Computed values

MoVN (Imma, #74) by WC -> unit cell volume (12 atoms) 133.5 Å³
UCe$_{2}$Ca$_{3}$N$_{6}$ (C2/m, #12) by DFT (r2SCAN) -> unit-cell volume 375.4 Å³, number of atoms in the cell 24, volume per atom 15.64 Å³